* PuBr3-type neodymium tribromide: rev-vdW-DF2 calculated band gap 0.28 eV
* PuAuBi2 in P4/nmm, tetragonal: r2SCAN+rVV10 states at Fermi level with spin-orbit coupling 0.83 per eV per atom
* RbTl(SO4)2 in R32, rhombohedral: r2SCAN formation energy -1.50 eV/atom
* Li4ReWS6 in R-3, rhombohedral, 1/1 SL: r2SCAN density 5.461 g/cm³, mean distance to the nearest neighbour 2.442 Å, lattice constant a 6.059 Å, lattice constant c 16.93 Å, mean distance from Re to its 6 nearest neighbours 2.421 Å, mean distance from W to its 6 nearest neighbours 2.427 Å